| Crystal | Symmetry | Case | Method | Result |
|---|---|---|---|---|
| monoclinic Ga2Mn3O8 | C2/m, #12 | start: r²SCAN | DFT (r2SCAN) | energy gap Eg of the r²SCAN calculation used as input to G₀W₀ 1.35 eV |
| CaNi(CO3)2 | R-3 | - | r2SCAN+U | rms atomic displacement of calcium per Cartesian direction at 298 K 0.087 Å; rms atomic displacement of nickel per Cartesian direction at 298 K 0.076 Å; rms atomic displacement of carbon per Cartesian direction at 298 K 0.079 Å; rms atomic displacement of oxygen per Cartesian direction at 298 K 0.096 Å |
| orthorhombic InCu3La2 | Fmmm, #69 | - | r²SCAN | enthalpy of formation -0.2 eV atom⁻¹ |
| cubic MoSCl | F-43m, #216 | - | r²SCAN | energy above the ground-state hull 0.0 meV/atom; cohesive energy of the solid 4.39 eV atom⁻¹; ρ 4.67 g/cc |